DFT results

| formula | space group | system | method | remark | result |
|---|---|---|---|---|---|
| orthorhombic C₅H₅AgClN₃O₃ | P2₁2₁2 | - | r2SCAN+rVV10 | - | mean Bader charge (Ag) 0.67 e; mean Bader charge (C) 0.34 e; mean Bader charge (O) -0.57 e; mean Bader charge (N) -0.55 e; mean Bader charge (H) 0.25 e; mean Bader charge (Cl) -0.23 e |
| monoclinic La-Au-Ga compound La₂AuGa₂ | C2/m | - | DFT-r2SCAN | - | electrons per atom (filled shells, La 5d) 2.0; band centre from the Fermi level (filled shells, La 5d) -1.99 eV; electrons per atom (filled shells, La 4f) 0.2; band centre from the Fermi level (filled shells, La 4f) -1.39 eV; electrons per atom (filled shells, Au 5d) 9.5; band centre from the Fermi level (filled shells, Au 5d) -4.88 eV |
| Sr3Ga2O6 | P21/c | - | derived from a search for surface states (r2SCAN) | may differ on a face or cut of like energy | share of the crystal's semilocal gap that the face keeps 95 % |
| hexagonal scandium sulfide Sc₂S | P6₃mc | - | DFT-r2SCAN | - | energy of formation -1.4 eV per atom |
| rhombohedral Ag₄GeP₁₀ | R3m | - | DFT-r2SCAN | - | plasma frequency 1.47 eV; rms Fermi velocity 5.22 ×10⁵ m/s; resistivity times mean free path 126 ×10⁻¹⁶ Ω m²; lowest plasma frequency 1.29 eV; highest plasma frequency 1.55 eV; resistivity times mean free path along best axis 111 ×10⁻¹⁶ Ω m² |
| MnSeO4 | Pnma | at 300 K | r2SCAN+U | - | lattice thermal conductivity within one 100 nm grain (a) 1.7 W/(m K); lattice thermal conductivity within one 100 nm grain (b) 1.6 W/(m K); lattice thermal conductivity within one 100 nm grain (c) 1.3 W/(m K) |
| monoclinic MnSbSe₄ | P2/m | at T = 300 K | r2SCAN+rVV10 | metallic, and in good metals electrons carry most of the heat; the lattice part leaves out scattering by electrons, so may be too high | lattice thermal conductivity (a) 1.2 W/(m K); lattice thermal conductivity (b) 9.6 W/(m K); lattice thermal conductivity (c) 8.2 W/(m K) |
| cubic indium gallium oxide In₃GaO₆ | Ia3̄ | (332) slab, top layer O (out of In₂O₂), then half a plane of In₂O₂, In₄O₆ (out of In₄O₈) and O, from the bulk band edges | DFT-r2SCAN | - | surface electron affinity 5.0 eV |
| orthorhombic barium indium telluride BaIn₂Te₄ | Cccm | free holes | r2SCAN + SOC | The undoped crystal's own electrons and holes change the coefficient by 10 μV/K or more up to 10¹⁸ per cm³ at 900 K, and the second set's often at heavier doping and lower temperature too. Those values hang on the gap, and on giving electrons and holes the same relaxation time. r2SCAN usually makes a gap too narrow. HSE06 gives these bands a gap of 1.40 eV | Seebeck coefficient at 600 K (doping 1e+18 per cm³) 639 μV/K; Seebeck coefficient at 600 K (doping 1e+19 per cm³) 441 μV/K; Seebeck coefficient at 600 K (doping 1e+20 per cm³) 247 μV/K; Seebeck coefficient at 600 K (doping 1e+21 per cm³) 83 μV/K |
| rhombohedral gallium aluminum boride GaAl₃B₄ | R3̄m | - | DFT-r2SCAN | - | energy of formation 0.0 eV per atom |
| trigonal tantalum niobium vanadium carbide TaNb₄VC₃ | P3m1 | - | DFT-PBEsol | - | bulk modulus 235 GPa |
| FeRhPd | P4/nmm | - | DFT-PBEsol | - | lattice constant a 2.683 Å; lattice constant c 11.04 Å; density 11.09 g/cm³; mean distance to the nearest neighbour 2.589 Å |